First-principles data

Cu₂CoCl₄ (No. 121) | HSE06 hybrid DFT | cell volume V 318.4 Å³ | number of formula units Z 2
ScTi₂Al (No. 63) | r2SCAN meta-GGA | cell volume V (Z = 4) 304.3 Å³
AsSBr (No. 11) | HSE06+D3 | unit cell volume (Z = 2) 157.0 Å³ | volume per atom 26.17 Å³
CeCd (No. 123) | r2SCAN meta-GGA | unit cell volume (2 atoms) 58.56 Å³ | volume per atom 29.28 Å³
SrSeO3 (P21/m) | r²SCAN+rVV10 | cell volume V 149.8 Å³ | number of atoms in the cell 10 | volume per atom 14.98 Å³
ordered SnS₀.₂₅Se₁.₇₅ (No. 6) | PBE+D3(BJ) | unit cell volume (12 atoms) 302.2 Å³ | volume per atom 25.19 Å³
Na2Ni2FeO6 (C2/m) | r²SCAN+U | volume of the conventional unit cell 237.4 Å³ | number of formula units Z 2
ZrSnS₄ (No. 164) | r²SCAN+D3(BJ) | volume of the unit cell 136.7 Å³ | number of atoms in the cell 6
Ge₂OF₅ (No. 12) | SevenNet-0 (machine-learned potential) | unit cell volume 388.4 Å³ | number of formula units Z 4 | volume per atom 12.14 Å³
Ni₃CoO₄ (No. 221) | r²SCAN+U+rVV10 | cell volume V 73.60 Å³ | number of atoms in the cell 8
Mn3Co (P4/mmm) | vdW-DF-C09 (remark: doubtful) | unit cell volume (4 atoms) 44.22 Å³ | volume per atom 11.06 Å³
V₂MoRe (No. 216) | MACE-MPA-0 (machine-learned potential) | cell volume 232.2 Å³ | number of formula units Z 4